First-principles data

r2SCAN+rVV10 predicts that cubic dititanium carbide has a shear modulus of 80 GPa and a Young's modulus of 204 GPa.
r²SCAN gives Na₂MgGeO₄ (Pc) a shear modulus of 33 GPa and a Young's modulus of 86 GPa.
r²SCAN predicts that CaMnIn₄S₈ (R3m) has a shear modulus of 15.8 GPa, a Young's modulus of 43.9 GPa, a Poisson ratio of 0.39, a density of 4.08 g/cm³, a hydrostatic bulk modulus of 66.6 GPa and a universal anisotropy index of 2.8.
r²SCAN gives La3Cu4Zn4 (Immm) a shear modulus of 12.3 GPa, a Young's modulus of 34.8 GPa, a Poisson ratio of 0.42, a density of 6.97 g/cm³, a hydrostatic bulk modulus of 70.1 GPa and a universal anisotropy index of 2.9.
r²SCAN predicts that Mo8P5 (Pm) has a shear modulus of 120 GPa, a Young's modulus of 308 GPa, a Poisson ratio of 0.29, a density of 8.25 g/cm³, a hydrostatic bulk modulus of 244 GPa and a universal anisotropy index of 0.43.
r²SCAN predicts that Ti₃Se₄ (P6₃/m) has a shear modulus of 41.2 GPa, a Young's modulus of 99.3 GPa, a Poisson ratio of 0.21, a density of 5.00 g/cm³, a hydrostatic bulk modulus of 56.4 GPa and a universal anisotropy index of 0.26.
r²SCAN predicts that AgAl(SeO4)2 (P-3) has a shear modulus of 26.8 GPa, a Young's modulus of 66.0 GPa, a Poisson ratio of 0.23, a density of 4.65 g/cm³, a hydrostatic bulk modulus of 36.1 GPa and a universal anisotropy index of 2.0.
r2SCAN+U predicts that SrMgCr(PO₄)₂ (P1̄) has a shear modulus of 48 GPa and a Young's modulus of 123 GPa.
r2SCAN+rVV10 gives W3MoTe4Se4 (P3m1) a shear modulus of 34.7 GPa, a Young's modulus of 83.3 GPa, a Poisson ratio of 0.20, a density of 8.85 g/cm³, a hydrostatic bulk modulus of 36.8 GPa and a universal anisotropy index of 3.1.
r²SCAN gives Mn₃Pd₁₂Bi (P4/mmm) a shear modulus of 52.8 GPa, a Young's modulus of 142 GPa, a Poisson ratio of 0.35, a density of 11.1 g/cm³, a hydrostatic bulk modulus of 157 GPa and a universal anisotropy index of 0.79.
r²SCAN gives Ca₅Ag₄Sn (P4/mmm) a shear modulus of 17.6 GPa, a Young's modulus of 46.2 GPa, a Poisson ratio of 0.31, a density of 4.86 g/cm³, a hydrostatic bulk modulus of 40.8 GPa and a universal anisotropy index of 0.53.
r²SCAN gives Ti₆O₇ (P1̄) a shear modulus of 112 GPa and a Young's modulus of 286 GPa.
r²SCAN predicts that Ba2Au4Zn3Ge (P-4m2) has a shear modulus of 19.4 GPa, a Young's modulus of 53.2 GPa, a Poisson ratio of 0.37, a density of 9.79 g/cm³, a hydrostatic bulk modulus of 68.6 GPa and a universal anisotropy index of 1.3.
r²SCAN predicts that NdCu₂Ge₂ (I4/mmm) has a shear modulus of 61.9 GPa, a Young's modulus of 156 GPa, a Poisson ratio of 0.26, a density of 7.94 g/cm³, a hydrostatic bulk modulus of 107 GPa and a universal anisotropy index of 0.12.
r²SCAN predicts that SrCa3Lu8O16 (Pm) has a shear modulus of 75 GPa and a Young's modulus of 188 GPa.
r²SCAN gives KCu₃S₂ (C2/m) a shear modulus of 21.6 GPa, a Young's modulus of 56.7 GPa, a Poisson ratio of 0.31, a density of 4.58 g/cm³, a hydrostatic bulk modulus of 49.0 GPa and a universal anisotropy index of 1.4. In experiments on it, the density is 4.46 g/cm³ (CsAg3S2 type, X-ray density, X-ray diffraction).
r²SCAN predicts that Hf₄SnAsN₂ (P6̄m2) has a shear modulus of 95.2 GPa, a Young's modulus of 241 GPa, a Poisson ratio of 0.27, a density of 12.2 g/cm³, a hydrostatic bulk modulus of 172 GPa and a universal anisotropy index of 0.21.
r2SCAN+rVV10 predicts that Ba₂SnSb₂ (Cmc2₁) has a shear modulus of 16.4 GPa, a Young's modulus of 42.1 GPa, a Poisson ratio of 0.28, a density of 5.58 g/cm³, a hydrostatic bulk modulus of 31.4 GPa and a universal anisotropy index of 0.14.
r²SCAN predicts that Rh₂CrSn (I4/mmm) has a shear modulus of 93.3 GPa, a Young's modulus of 240 GPa, a Poisson ratio of 0.29, a density of 10.3 g/cm³, a hydrostatic bulk modulus of 188 GPa and a universal anisotropy index of 0.51.
r²SCAN predicts that SrCa3GeSi3 (Pmm2) has a shear modulus of 37.6 GPa, a Young's modulus of 90.8 GPa, a Poisson ratio of 0.21, a density of 3.03 g/cm³, a hydrostatic bulk modulus of 51.7 GPa and a universal anisotropy index of 0.19.
GGA-PBEsol gives AuGa (Pnma) a shear modulus of 27 GPa and a Young's modulus of 74 GPa.
GGA-PBEsol gives Nb₃MnC (Cmcm) a shear modulus of 121 GPa and a Young's modulus of 311 GPa.
r2SCAN+U predicts that Cu₅FeO₈ (F4̄3m) has a shear modulus of 63 GPa and a Young's modulus of 171 GPa.
r²SCAN predicts that Sc₂OS₂ (C2/m) has a shear modulus of 44 GPa and a Young's modulus of 110 GPa.
r2SCAN+U gives Cs₂KCrF₆ (Fm3̄m) a shear modulus of 20.6 GPa, a Young's modulus of 52.8 GPa, a Poisson ratio of 0.28, a density of 4.30 g/cm³, a hydrostatic bulk modulus of 40.9 GPa and a universal anisotropy index of 0.42.
r²SCAN predicts that AlIrO₄ (Cmmm) has a shear modulus of 130 GPa and a Young's modulus of 333 GPa.
r²SCAN gives Hf₃TiZn₈ (P3m1) a shear modulus of 77.8 GPa, a Young's modulus of 192 GPa, a Poisson ratio of 0.24, a density of 9.69 g/cm³, a hydrostatic bulk modulus of 122 GPa and a universal anisotropy index of 0.01.
r²SCAN predicts that Y2Ni2Si (Immm) has a shear modulus of 40.7 GPa, a Young's modulus of 108 GPa, a Poisson ratio of 0.33, a density of 6.04 g/cm³, a hydrostatic bulk modulus of 102 GPa and a universal anisotropy index of 0.98.
r²SCAN predicts that BaC2 (C2/c) has a shear modulus of 10.2 GPa, a Young's modulus of 28.4 GPa, a Poisson ratio of 0.39, a density of 3.82 g/cm³, a hydrostatic bulk modulus of 39.9 GPa and a universal anisotropy index of 5.5. Experimentally, BaC2 (tetragonal, I4/mmm) has a density of 3.895 g/cm³ (X-ray).
r2SCAN+rVV10 gives SnTe₃ (P4/mmm) a shear modulus of 14 GPa and a Young's modulus of 38 GPa.
r2SCAN+rVV10 gives Ca2IrSi (R3m) a shear modulus of 14 GPa and a Young's modulus of 38 GPa.
r2SCAN+rVV10 gives AgSn₃Se₄ (Cmmm) a shear modulus of 23 GPa and a Young's modulus of 61 GPa.